Calculated properties

r²SCAN+rVV10 run on BaEuAu2As2 (space group P-3m1) finished: Eu spin moment magnitude (with SOC) = 6.79 μB, spin contribution to the total magnetic moment with SOC = 6.91 μB per formula unit
LDA run on Zn3S2Te (space group Imm2) (remark: doubtful: it includes the strain energy of another functional's geometry) finished: formation enthalpy = -0.7 eV/atom
PBE0 run on Bi2CdBa2 (space group Cmc21) finished: theoretical E_g = 1.0 eV
r²SCAN run on GeSeS(100) surface (space group P21/c) finished: surface ionisation energy = 6.4 eV
r²SCAN+U run on Mn2O9P2 (space group Pnma) finished: total magnetic moment per atom = 0.0 μ_B/atom
r²SCAN run on PtNi6O8 (space group Fm-3m) finished: total magnetic moment per atom = 0.0 μ_B/atom
r²SCAN run on Ca6SeTe5 (space group C2/m), Bi at the Te position (site 1 of 3), 1 in every 20 substituted finished: substitutional energy = 2.9 eV
r²SCAN run on PtZnSr2O6 (space group R-3) finished: electric field gradient V_zz at Sr = 2.52 ×10²¹ V/m², EFG asymmetry parameter η at the Sr site = 0.00, size of the Sr NMR quadrupolar coupling C_Q = 18.6 MHz, Sr NQR frequency ν_NQR (highest line) = 3.09 MHz, electric field gradient V_zz at Zn = 0.49 ×10²¹ V/m², EFG asymmetry parameter η at the Zn site = 0.00
r²SCAN+U+rVV10 run on Mn(SO4)(OH)·2H2O (space group P21/c) finished: shear modulus μ = 28.1 GPa, tensile modulus = 71.0 GPa, Poisson's ratio = 0.26, density = 2.68 g/cm^3, modulus of hydrostatic compression = 47.2 GPa, A^U = 0.65
r²SCAN run on Ni8Ru (space group I4/mmm), neutral vacancy on the Ni sublattice (next to 10 Ni and 2 Ru), 27-atom supercell, Ni-rich conditions finished: defect formation energy = 1.6 eV
r²SCAN run on Am2GaSbO7 (space group Imma) finished: magnetisation μ_0M = 1.00 T
PET-OMAD-S (machine-learned potential) run on WZrGe2Si2 (space group P4mm) finished: bulk modulus B = 153 GPa
HSE06 run on orthorhombic molybdenum trioxide, S at the O position, 4c position, (x, y, z) = (0.23, 0.25, 0.03) (remark: further charges may be stable) finished: PL FWHM (300 K, hole capture, initial charge +3) = 0.61 eV
r²SCAN+U run on Rb2PuI2Br4 (space group C2/m) finished: size of the I NMR quadrupolar coupling C_Q = 314 MHz, I NQR frequency ν_NQR (highest line) = 94.1 MHz, electric field gradient V_zz at Br = 9.44 ×10²¹ V/m², EFG asymmetry parameter η at the Br site = 0.17, size of the Br NMR quadrupolar coupling C_Q = 70.5 MHz, Br NQR frequency ν_NQR (highest line) = 35.4 MHz
r²SCAN run on strontium metaborate (space group Pbcn) finished: bulk modulus B = 76 GPa
r²SCAN+rVV10 run on ScY2Te2 (space group P4/mbm) finished: PDOS(E_F) of yttrium 4d orbitals per eV per atom of Y = 0.71, PDOS(E_F) of scandium 3d orbitals per eV per atom of Sc = 1.18, PDOS(E_F) of tellurium 5s orbitals per eV per atom of Te = 0.012, PDOS(E_F) of tellurium 5p orbitals per eV per atom of Te = 0.056